With r²SCAN+D3(BJ), we obtain for CsCl-type lithium chloride a cell volume of 33.57 Å³, a number of atoms in the cell of 2 and a volume per atom of 16.79 Å³. Calculations on K₂₂Ga₆Te₇ (Fm3̄m) with r2SCAN yield a cell volume (Z = 4) of 5642 Å³. Calculations on La2MnCuAs2O2 (P-4m2) with r2SCAN yield a cell volume of 149.2 Å³ and a number of atoms in the cell of 8. Calculations on CdSnTe₂ (P6̄m2) with optB88-vdW yield a cell volume (Z = 2) of 330.3 Å³. Calculations on YScSi (I4/mmm) with PBEsol yield a cell volume (Z = 4) of 265.0 Å³ and a volume per atom of 22.09 Å³. With PBE0, we obtain for SrCa₅O₆ (C2/m) a cell volume of 344.4 Å³, a number of atoms in the cell of 24 and a volume per atom of 14.35 Å³. Calculations on TaMn (Pm3̄m) with r2SCAN yield a cell volume of 28.24 Å³ and a number of formula units Z of 1. Calculations on CsPaP₂ (R3̄m) with r²SCAN+rVV10 yield a cell volume (hexagonal axes) of 366.8 Å³ and a number of atoms in the cell of 12. Calculations on L12 LaPb₃ with RPBE yield a cell volume of 127.2 Å³ and a number of formula units Z of 1. Calculations on LaAg2GeSb (P4/nmm) with PET-OMat-S (machine-learned potential) yield a cell volume of 237.3 Å³, a number of atoms in the cell of 10 and a volume per atom of 23.73 Å³. Calculations on CSi₇ (C2/m) with PET-OMat-S (machine-learned potential) yield a cell volume of 302.4 Å³ and a number of atoms in the cell of 16. Calculations on half-Heusler ScNiSb with PBEsol yield a cell volume of 220.0 Å³, a number of formula units Z of 4 and a volume per atom of 18.33 Å³. With r2SCAN, we obtain for OsN2 (Pnnm) a cell volume (Z = 2) of 54.32 Å³. With r2SCAN, we obtain for Zr₆Mn₇ (C2/m) a cell volume (Z = 2) of 467.5 Å³. With PET-MAD-S 1.6 (machine-learned potential), we obtain for In₇Bi₃As₂Sb₂ (R3m) a cell volume (hexagonal axes) of 1444 Å³ and a number of atoms in the cell of 42. With r2SCAN, we obtain for V15MoFe4 (P4/mmm) a cell volume of 258.0 Å³, a number of atoms in the cell of 20 and a volume per atom of 12.90 Å³.